Simulation summary

At the PET-OMAD-S (machine-learned potential) level, Y6In2O [Fm-3m, cubic] shows a volume of the unit cell of 876.7 Å³ and a number of formula units Z of 4.

According to DFT-PBEsol, VRu2TiN4 [P3m1, trigonal] has a volume of the unit cell of 75.10 Å³ and a number of atoms in the cell of 8.

According to DFT-r2SCAN, Ba3Ag4In2 [C2/m, monoclinic] has a volume of the unit cell of 552.4 Å³ and a number of formula units Z of 2.

At the PET-OMat-S+D3(BJ) (machine-learned potential) level, Hg3Zn3STe5 [P3m1] shows a volume of the unit cell of 360.8 Å³ and a number of formula units Z of 1.

According to DFT-PBEsol, NbVPd8 [Cmmm, orthorhombic] has a volume of the unit cell (Z = 2) of 292.3 Å³ and a volume per atom of 14.62 Å³.

At the DFT-HSE06 level, SrAs2O6 [P-31m, trigonal] shows a volume of the unit cell (Z = 1) of 111.6 Å³ and a volume per atom of 12.40 Å³.

At the DFT (LDA) level, Pd2B [I4/mcm, tetragonal] shows a volume of the unit cell (Z = 4) of 135.6 Å³.

At the DFT-r2SCAN level, La7Fe2Zn [P4/mbm] shows a volume of the unit cell (20 atoms) of 611.4 Å³.

According to DFT-r2SCAN, MgMoB4 [P6/mmm, hexagonal] has a volume of the unit cell of 54.24 Å³, a number of formula units Z of 1 and a volume per atom of 9.040 Å³.

At the HSE06+D3 level, orthorhombic ZnSiN2 [Pna21] shows a volume of the unit cell (16 atoms) of 161.0 Å³.

According to DFT-HSE06, Ga3AlP2N2 [Pm] has a volume of the unit cell of 122.0 Å³ and a number of atoms in the cell of 8.

According to r2SCAN+rVV10, CaBi2Br2 [P-3m1, trigonal] has a volume of the unit cell (Z = 1) of 179.5 Å³.

At the DFT (LDA) level, barium orthogermanate [I4/mmm, tetragonal] shows a volume of the unit cell of 200.3 Å³, a number of formula units Z of 2 and a volume per atom of 14.31 Å³.

At the PET-OMAD-S (machine-learned potential) level, Bi2S3 [R-3c] shows a volume of the unit cell (hexagonal axes, Z = 6) of 809.8 Å³.

According to HISS, CdRhNiPb [F-43m, cubic] has a volume of the unit cell of 259.8 Å³, a number of atoms in the cell of 16 and a volume per atom of 16.24 Å³.

According to DFT-r2SCAN, ZrIn5 [P4/mmm, tetragonal] has a volume of the unit cell of 149.9 Å³ and a number of formula units Z of 1.